Simulation summary

Q: What does r2SCAN give for rock-salt CaSe in Fm-3m?
A: The volume of the conventional unit cell is 209.0 Å³, the number of formula units Z is 4 and the volume per atom is 26.13 Å³.

Q: What does PBEsol give for LuPb2AsO6 in P4/mmm, No. 123?
A: The volume of the conventional unit cell is 133.7 Å³ and the number of atoms in the cell is 10.

Q: What does PBEsol give for LiFeHf2O6 in R3, No. 146?
A: The volume of the conventional unit cell (hexagonal axes, Z = 3) is 338.0 Å³.

Task: estimate the r2SCAN result for Mg3B2N4 in P42/nnm.
Answer: volume of the conventional unit cell (18 atoms) 265.9 Å³

Task: estimate the r²SCAN+rVV10 result for Sr3Bi2O in Cmcm, No. 63.
Answer: volume of the conventional unit cell 732.7 Å³ and number of atoms in the cell 24

Task: estimate the PET-MAD-S 1.6 (machine-learned potential) result for Li3Al2Bi2 in C2/m, No. 12.
Answer: volume of the conventional unit cell 330.7 Å³ and number of formula units Z 2

Q: What does SevenNet-l3i5 (machine-learned potential) give for BaZrO3 in Imma?
A: The volume of the conventional unit cell is 307.9 Å³ and the number of atoms in the cell is 20.

Task: estimate the r2SCAN result for BaPt2Al2 in P21/c.
Answer: volume of the conventional unit cell 457.8 Å³ and number of atoms in the cell 20

Task: estimate the MS1 result for Mg2GePbP4 in I-4, No. 82.
Answer: volume of the conventional unit cell 388.8 Å³, number of atoms in the cell 16 and volume per atom 24.30 Å³

Q: What does LDA give for Ba4SSe3 in P4/mmm, No. 123?
A: The volume of the conventional unit cell is 268.0 Å³ and the number of formula units Z is 1.

Q: What does r2SCAN give for Rb2HgSnTe4 in I-42m, No. 121?
A: The volume of the conventional unit cell is 738.5 Å³, the number of formula units Z is 2 and the volume per atom is 46.16 Å³.

Q: What does HISS give for Nb8Ni3Pt in I4mm?
A: The volume of the conventional unit cell (24 atoms) is 378.4 Å³.

Task: estimate the PET-MAD-S 1.6 (machine-learned potential) result for Be2Mg2STe3 in Pmm2, No. 25.
Answer: volume of the conventional unit cell 201.4 Å³, number of formula units Z 1 and volume per atom 25.17 Å³

Q: What does r²SCAN+D4 give for ZrOSe in P4/nmm, No. 129?
A: The volume of the conventional unit cell is 89.46 Å³ and the number of atoms in the cell is 6.

Task: estimate the r2SCAN result for CeCoGeH in P4/nmm.
Answer: volume of the conventional unit cell 122.9 Å³ and number of formula units Z 2

Task: estimate the SevenNet-l3i5 (machine-learned potential) result for Al3C2Si in P63/mmc (remark: doubtful: it relaxed to a cell whose proportions differ from the given one's by over 8%).
Answer: volume of the conventional unit cell 142.3 Å³ and number of atoms in the cell 12

Q: What does HSE06 give for YRh2Zn3 in P6/mmm, No. 191?
A: The volume of the conventional unit cell is 100.5 Å³, the number of formula units Z is 1 and the volume per atom is 16.75 Å³.

Task: estimate the r2SCAN result for InAsSSe3 in P1, No. 1.
Answer: volume of the conventional unit cell 174.4 Å³ and number of formula units Z 1

Task: estimate the r²SCAN+rVV10 result for YLF (LiYF4).
Answer: volume of the conventional unit cell (24 atoms) 282.0 Å³

Task: estimate the r²SCAN+rVV10 result for α-GaF3.
Answer: volume of the conventional unit cell (hexagonal axes, 24 atoms) 266.9 Å³ and volume per atom 11.12 Å³

Task: estimate the r²SCAN+rVV10 result for ReSTe in R3m.
Answer: volume of the conventional unit cell (hexagonal axes, 9 atoms) 189.9 Å³

Task: estimate the PBE result for SrAsFeMnO6 in R3, No. 146 (remark: not the ground state).
Answer: volume of the conventional unit cell (hexagonal axes, 30 atoms) 369.1 Å³

Q: What does mBEEF give for ZrSi3CGe3 in Pmm2, No. 25?
A: The volume of the conventional unit cell is 154.2 Å³, the number of formula units Z is 1 and the volume per atom is 19.28 Å³.

Task: estimate the PBE result for In3P2As in Cm, No. 8.
Answer: volume of the conventional unit cell 654.8 Å³ and number of formula units Z 4

Q: What does r2SCAN give for Li4Sr2PbSn in Pmm2, No. 25?
A: The volume of the conventional unit cell (Z = 1) is 211.7 Å³.

Task: estimate the PBEsol result for BiVF6 in R-3, No. 148.
Answer: volume of the conventional unit cell (hexagonal axes) 370.9 Å³, number of formula units Z 3 and volume per atom 15.45 Å³

Task: estimate the r²SCAN+rVV10 result for BeAu2O4 in P4/nmm, No. 129.
Answer: volume of the conventional unit cell (14 atoms) 168.8 Å³ and volume per atom 12.06 Å³

Task: estimate the PBEsol result for LiNbO3 in C2/m, No. 12.
Answer: volume of the conventional unit cell 237.9 Å³ and number of atoms in the cell 20

Task: estimate the r2SCAN result for Ti6NO in P-31c, No. 163.
Answer: volume of the conventional unit cell 217.6 Å³ and number of atoms in the cell 16

Task: estimate the SevenNet-0 (machine-learned potential) result for Co2FePd5 in I4/mmm, No. 139.
Answer: volume of the conventional unit cell 225.0 Å³ and number of formula units Z 2

Task: estimate the r2SCAN result for Al2MoO6 in P21/c.
Answer: volume of the conventional unit cell (72 atoms) 746.6 Å³

Q: What does r²SCAN+D3(BJ) give for NaSi in P3m1, No. 156?
A: The volume of the conventional unit cell is 101.5 Å³ and the number of atoms in the cell is 4.